{"formula": "BaCd", "sg": "Pm-3m", "xc": "r²SCAN", "elastic constant (C11) [GPa]": 34.7, "elastic constant (C12) [GPa]": 15.7, "elastic constant (C44) [GPa]": 17.1}
{"formula": "La4RhPd2", "sg": "Cm", "xc": "r²SCAN", "mean Bader charge (La) [e]": 1.19, "mean Bader charge (Rh) [e]": -1.70, "mean Bader charge (Pd) [e]": -1.54}
{"formula": "Cs2GeF2Cl4", "sg": "I4/mmm", "case": "(100) surface, 10.5 Å film", "xc": "r2SCAN+SOC", "remark": "doubtful: it includes the strain energy of another functional's geometry", "surface energy [J/m2]": 0.12}
{"formula": "Ca3MoN4", "sg": "Pmn21", "xc": "r²SCAN", "isochoric specific heat at 298 K [J/(g K)]": 0.559}
{"formula": "TiSn2O6", "sg": "P-421m", "xc": "r²SCAN", "formation energy [eV/atom]": -2.32}
{"formula": "Mn2RhSi", "sg": "I-4m2", "xc": "r²SCAN", "gain of a spin spiral over the lowest collinear order [meV per magnetic atom]": 15.1, "twist of the spin spiral [° per nm]": 249, "period of the spin spiral [Å]": 14, "angle from collinear of the spiral's nearest spins that turn [°]": 44}
{"formula": "ReTcO6", "sg": "Fm-3m", "xc": "r²SCAN", "formation energy [eV/atom]": -1.63}
{"formula": "Y6AlGaN2", "sg": "Fm-3m", "case": "applied [110]–[001] shear of +2.25%", "xc": "PET-OMat-S (machine-learned potential)", "remark": "without LO-TO splitting", "highest zone-center phonon [cm-1]": 427}
{"formula": "Y6CoSb2", "sg": "P-62m", "xc": "r2SCAN+rVV10", "field gradient Vzz (Co) [×10²¹ V/m²]": 3.05, "field gradient's asymmetry (Co)": 0.00, "quadrupole coupling size (Co) [MHz]": 31.0, "highest NQR line (Co) [MHz]": 6.64, "field gradient Vzz (Sb) [×10²¹ V/m²]": -2.62, "field gradient's asymmetry (Sb)": 0.00}
{"formula": "YCuAl2", "sg": "C2/m", "case": "neutral missing copper atom (site 1 of 2), 36-atom supercell, elemental reference states", "xc": "AM05", "remark": "doubtful: it includes the strain energy of another functional's geometry", "formation energy [eV]": 1.94}
{"formula": "In2Ga2AsSb3", "sg": "P3m1", "case": "(11-20) slab, t_film = 11.0 Å", "xc": "PBEsol", "surface ionization energy [eV]": 4.70}
{"formula": "Ag2HgSnSe3S", "sg": "Cm", "xc": "r²SCAN", "r2SCAN gap without the coupling [eV]": 0.14}
{"formula": "ThCr2Si2-type NdIr2Si2", "xc": "r²SCAN", "plasma frequency [eV]": 4.41, "rms Fermi velocity [×10⁵ m/s]": 5.45, "resistivity times mean free path [×10⁻¹⁶ Ω m²]": 16.4, "lowest plasma frequency [eV]": 3.76, "highest plasma frequency [eV]": 5.50, "resistivity times mean free path along best axis [×10⁻¹⁶ Ω m²]": 11.7}
{"formula": "Ba2FeO3F", "sg": "P4/nmm", "xc": "r2SCAN+U and HSE06", "static dielectric constant": 16.1}
{"formula": "MnRuAl12", "sg": "Amm2", "xc": "r²SCAN", "quadrupole coupling size (Ru) [MHz]": 23.8, "highest NQR line (Ru) [MHz]": 7.13}
{"formula": "Bi2W3O10(TeO3)2", "sg": "C2/c", "xc": "r²SCAN", "highest phonon frequency [cm-1]": 973, "mean phonon frequency [cm-1]": 356, "Debye temperature of the mean phonon frequency [K]": 682, "widest phonon gap [cm-1]": 26, "zero point energy [meV/atom]": 66.2, "isochoric specific heat at 298 K [J/(g K)]": 0.295}
{"formula": "C27H41NO8S", "sg": "P1", "xc": "r2SCAN+rVV10", "formation energy [eV/atom]": -0.28}
{"formula": "Na4(SeO4)2·3H2O", "sg": "Fdd2", "xc": "HSE06", "calculated least direct gap [eV]": 5.94, "calculated band gap with spin-orbit coupling [eV]": 5.94}
{"formula": "V2Au3N", "sg": "P-3m1", "xc": "r²SCAN", "bulk modulus [GPa]": 162}
{"formula": "Y4PdAl", "sg": "F-43m", "xc": "r²SCAN", "phonon energy below which half of the resistivity at 77 K lies [meV]": 10}
{"formula": "cubic CsPbCl3", "xc": "r²SCAN", "isotropic shear modulus [GPa]": 10.5, "isotropic Young's modulus [GPa]": 27.6, "isotropic Poisson's ratio": 0.314, "elastic constant C11 [GPa]": 57.4, "elastic constant C12 [GPa]": 8.4, "elastic constant C13 [GPa]": 8.4, "measured": "shear modulus = 5.67 GPa (cubic perovskite, 323 K, Hill average of single-crystal constants, pulse ultrasonic elastic constants), Poisson's ratio = 0.373 (cubic perovskite, single crystal, 323 K, isotropic Hill average from single-crystal elastic constants, ultrasonic pulse)"}
{"formula": "NiSi(001)/Ca2SiO4(100)", "xc": "r2SCAN+rVV10 with HSE06 band edges", "remark": "this method failed a lab check: a barrier's change between two metals on one substrate", "electron barrier [eV]": 1.27, "hole barrier [eV]": 4.66}
{"formula": "TaNiAgAl", "sg": "F-43m", "xc": "HSE06", "bulk modulus [GPa]": 161}
{"formula": "beta-Si3N4", "case": "defect pair of the hydrogen interstitial and a phosphorus atom occupying a silicon lattice site", "xc": "r²SCAN", "remark": "some electrons of P_Si–H_i(-4) may be the host's own; P_Si–H_i(-4) may not be converged", "transition level above valence band (-2/-4) [eV]": 4.68}
{"formula": "AgMg2GaS4", "sg": "I-42m", "case": "conduction electrons", "xc": "r2SCAN+SOC", "highest power factor over relaxation time (300 K) [×10¹⁰ W/(m K² s)]": 2.0, "highest power factor over relaxation time (600 K) [×10¹⁰ W/(m K² s)]": 5.5, "highest power factor over relaxation time (900 K) [×10¹⁰ W/(m K² s)]": 9.7}
{"formula": "NaYP2S6", "sg": "P-1", "xc": "r²SCAN", "calculated band gap [eV]": 2.92}
{"formula": "CaTi4Ir5", "sg": "P4/mmm", "xc": "r²SCAN", "states at the Fermi level [per eV per atom]": 0.67}
{"formula": "Ba4Nb4O11", "sg": "P4/mmm", "xc": "r²SCAN", "bulk modulus [GPa]": 162}
{"formula": "IrPt2Ge4", "sg": "C2/m", "xc": "r²SCAN", "mean Bader charge (Ir) [e]": -0.73, "mean Bader charge (Pt) [e]": -0.74, "mean Bader charge (Ge) [e]": 0.55}
{"formula": "a-SiO2", "case": "magnesium atom occupying a silicon site", "xc": "HSE06", "remark": "this method missed its lab check; a learned potential made the glass; HSE06 spreads holes too much in silica; often inside a band", "standard deviation over sites of the vertical level above valence band (charge 0 to -1) [eV]": 0.18}
{"formula": "BaSr2Y2Cu2PtO10", "sg": "Cm", "case": "temperature: 300", "xc": "Boltzmann equation in PET-OMat, on a structure that the potential relaxed and DFT didn't", "remark": "without scattering by spins", "mean lattice thermal conductivity at 300 K by the Boltzmann equation in a learned potential [W/(m K)]": 1.40, "lattice thermal conductivity in its best direction at 300 K by the Boltzmann equation in a learned potential [W/(m K)]": 1.75, "lattice thermal conductivity in its worst direction at 300 K by the Boltzmann equation in a learned potential [W/(m K)]": 1.00, "ratio of the best direction's lattice thermal conductivity to the worst's at 300 K by the Boltzmann equation in a learned potential": 1.74, "mean lattice thermal conductivity with one isotope of each element at 300 K by the Boltzmann equation in a learned potential [W/(m K)]": 1.41, "lattice thermal conductivity along a at 300 K by the Boltzmann equation in a learned potential [W/(m K)]": 1.34}
{"formula": "Y3Ag3Zn8", "sg": "Immm", "xc": "r²SCAN", "states at the Fermi level [per eV per atom]": 0.49}